| compound | symmetry | functional | remark | result |
|---|---|---|---|---|
| Al2BiLaO6 | Imm2, No. 44 | r²SCAN | - | volume of the conventional unit cell (Z = 2) 219.9 Å³ |
| HN5Zr4 | I4, No. 79 | r²SCAN | - | volume of the conventional unit cell (20 atoms) 237.0 Å³ |
| PdS | P4_2/mmc, No. 131 | r²SCAN | - | volume of the conventional unit cell (4 atoms) 75.46 Å³; volume per atom 18.87 Å³ |
| O5Pt2W | P1, No. 1 | r²SCAN | - | volume of the conventional unit cell (Z = 10) 1112 Å³; volume per atom 13.90 Å³ |
| Zr3C2 | P63/mmc | r²SCAN | - | volume of the conventional unit cell 158.7 Å³; number of formula units Z 2; volume per atom 15.87 Å³ |
| K2AgAuH6 | I4/mmm | r²SCAN | - | volume of the conventional unit cell (20 atoms) 286.2 Å³ |
| C6Si5Sn | C2, No. 5 | GFN1-xTB (tight binding) | - | volume of the conventional unit cell 276.9 Å³; number of atoms in the cell 24; volume per atom 11.54 Å³ |
| La2PtAuAl6 | P4mm | r²SCAN | - | volume of the conventional unit cell (Z = 1) 206.4 Å³; volume per atom 20.64 Å³ |
| In4Se7Sn | P-3m1, No. 164 | r²SCAN+rVV10 | - | volume of the conventional unit cell (Z = 1) 307.8 Å³ |
| Au4In4SnSb3 | Amm2 | r²SCAN | - | volume of the conventional unit cell (Z = 2) 600.8 Å³ |
| CuRuTi2 | P4/mmm, No. 123 | GGA-PBEsol | - | volume of the conventional unit cell (Z = 3) 168.5 Å³ |
| N3ThV | R3c, No. 161 | r²SCAN | - | volume of the conventional unit cell (hexagonal axes) 357.0 Å³; number of formula units Z 6 |
| Al2Si4Y3 | P-6m2, No. 187 | r²SCAN | - | volume of the conventional unit cell 178.3 Å³; number of formula units Z 1 |
| HfSbY | I4/mmm, No. 139 | r²SCAN | - | volume of the conventional unit cell 299.9 Å³; number of atoms in the cell 12 |
| Cu4CoSn2S7 | C2 | GGA-PBEsol | not the ground state | volume of the conventional unit cell 532.5 Å³; number of formula units Z 2 |
| GaMg3 | Pm-3m, No. 221 | PET-OMAD-S (machine-learned potential) | - | volume of the conventional unit cell (4 atoms) 80.16 Å³ |
| Al2Nb5Ti | P-4m2, No. 115 | r²SCAN | - | volume of the conventional unit cell (8 atoms) 138.3 Å³ |
| Co2PtNi5 | P4/mmm | GGA-PBEsol | - | volume of the conventional unit cell (8 atoms) 88.63 Å³ |
| C4Ca3N2 | P1, No. 1 | r²SCAN | - | volume of the conventional unit cell 128.6 Å³; number of atoms in the cell 9; volume per atom 14.29 Å³ |
| CNTa2 | P3m1, No. 156 | r²SCAN | - | volume of the conventional unit cell (Z = 1) 54.10 Å³ |
| Ag3Se4Ta | P-43m, No. 215 | optB88-vdW | - | volume of the conventional unit cell 247.5 Å³; number of atoms in the cell 8 |
| Fe3GaSi2 | P2_12_12_1, No. 19 | r²SCAN | - | volume of the conventional unit cell 278.9 Å³; number of atoms in the cell 24 |
| ErPt | Cmcm, No. 63 | r²SCAN | - | volume of the conventional unit cell 170.1 Å³; number of formula units Z 4 |
| FeNi5Pt2 | P4/mmm, No. 123 | EAM (force field) | - | volume of the conventional unit cell 92.07 Å³; number of atoms in the cell 8; volume per atom 11.51 Å³ |
| Al3GaO6 | R3, No. 146 | PET-OMAD-S (machine-learned potential) | - | volume of the conventional unit cell (hexagonal axes) 265.4 Å³; number of formula units Z 3 |
| Mo2NbReS8 | Imm2, No. 44 | GFN1-xTB (tight binding) | doubtful: it relaxed to a cell whose proportions differ from the given one's by over 8% | volume of the conventional unit cell 401.1 Å³; number of atoms in the cell 24 |
| AgSn | Pm-3m, No. 221 | GGA-PBEsol | - | volume of the conventional unit cell (Z = 1) 42.18 Å³; volume per atom 21.09 Å³ |
| Ba2RuSn3 | P-62m | r²SCAN | - | volume of the conventional unit cell (Z = 1) 191.6 Å³ |
| CeS4Sn | P4/mmm, No. 123 | SevenNet-0 (machine-learned potential) | - | volume of the conventional unit cell (6 atoms) 138.2 Å³; volume per atom 23.03 Å³ |
| MnCr2O4 | Fd-3m | r²SCAN+U | - | volume of the conventional unit cell (56 atoms) 603.7 Å³ |
| O4PdSr3 | Pmm2, No. 25 | r²SCAN | - | volume of the conventional unit cell 253.0 Å³; number of formula units Z 2; volume per atom 15.81 Å³ |
| NiRhSc3 | P2_1/m, No. 11 | r²SCAN | - | volume of the conventional unit cell (Z = 2) 185.4 Å³; volume per atom 18.54 Å³ |